Simulation summary

Within PBEsol, NaLiSe (space group P4/nmm) is found to have a unit cell volume (Z = 2) of 118.3 Å³ and a volume per atom of 19.72 Å³. Within PET-OMAD-S (machine-learned potential), rubidium superoxide (space group C2/c) is found to have a unit cell volume (Z = 4) of 223.1 Å³ and a volume per atom of 18.59 Å³. Within r2SCAN+U, BeCr$_2$PaO$_6$ (space group P1) is found to have a unit cell volume of 111.5 Å³ and a number of formula units Z of 1. Within PBE, Ta$_2$CS (space group R$\bar{3}$m) is found to have a unit cell volume (hexagonal axes, Z = 3) of 165.5 Å³. Within r2SCAN, Tc$_2$Si (space group I4/mmm) is found to have a unit cell volume of 79.02 Å³ and a number of atoms in the cell of 6. Within PBE, zinc blende gallium bismuthide (space group F$\bar{4}$3m) is found to have a unit cell volume (8 atoms) of 267.2 Å³. Within r2SCAN+SOC, MgGa2 (space group P-62m) is found to have a unit cell volume of 111.3 Å³ and a number of formula units Z of 2. RhCo (space group C2/m) was studied in SevenNet-0 (machine-learned potential), where its unit cell volume equals 100.6 Å³ and its number of formula units Z equals 4. Within LDA, hcp platinum (space group P6$_3$/mmc) is found to have a unit cell volume (2 atoms) of 29.80 Å³. Within PBEsol, Ag$_3$Sn$_4$ (space group R$\bar{3}$m) is found to have a unit cell volume (hexagonal axes) of 466.4 Å³, a number of atoms in the cell of 21 and a volume per atom of 22.21 Å³. rock-salt AgBr (space group Fm-3m) was studied in PBE, where its unit cell volume (8 atoms) equals 199.0 Å³ and its volume per atom equals 24.88 Å³. Within r2SCAN, MgTa3N4 (space group Pmma) is found to have a unit cell volume of 165.3 Å³ and a number of formula units Z of 2. Within PBEsol, LaAuO$_2$ (space group R$\bar{3}$m) is found to have a unit cell volume (hexagonal axes, Z = 3) of 226.9 Å³ and a volume per atom of 18.90 Å³. Within PET-OMat-S (machine-learned potential), TaTi$_2$MoP$_4$ (space group Pmm2) is found to have a unit cell volume of 122.4 Å³ and a number of atoms in the cell of 8. Within rev-vdW-DF2, Sn$_6$C$_5$Ge (space group P3m1) is found to have a unit cell volume (Z = 1) of 215.9 Å³. Li$_2$SrGeS$_4$ (space group I$\bar{4}$2m) was studied in PBEsol, where its unit cell volume equals 326.5 Å³ and its number of formula units Z equals 2. Within PBEsol, Hg$_2$Mg$_3$Se$_3$Te$_2$ (space group Cm) is found to have a unit cell volume (20 atoms) of 594.9 Å³ and a volume per atom of 29.75 Å³. ZrSn$_2$S$_3$Se$_3$ (space group P3m1) was studied in optB88-vdW, where its unit cell volume (9 atoms) equals 226.1 Å³. Within PBEsol, Ca$_2$SnPBr$_3$ (space group P4/mmm) is found to have a unit cell volume of 200.0 Å³, a number of formula units Z of 1 and a volume per atom of 28.57 Å³. Zr$_6$ON$_5$ (space group P6$_3$/mcm) was studied in r2SCAN, where its unit cell volume (Z = 2) equals 294.7 Å³. Within PET-OMat-S (machine-learned potential), rubidium tetrachlorochromate(II) (space group I4/mmm) is found to have a unit cell volume of 415.8 Å³ and a number of atoms in the cell of 14. Within PBE+U, Gd$_2$Pt$_4$Hg$_2$As$_3$ (space group I4$_1$/amd) is found to have a unit cell volume of 927.5 Å³, a number of formula units Z of 4 and a volume per atom of 21.08 Å³. Ni$_4$Ti$_3$Al (space group Im$\bar{3}$m) was studied in MACE-MPA-0 (machine-learned potential), where its unit cell volume equals 212.3 Å³, its number of atoms in the cell equals 16 and its volume per atom equals 13.27 Å³. Within r2SCAN, lanthanum indate (space group P2$_1$/m) is found to have a unit cell volume (10 atoms) of 163.1 Å³.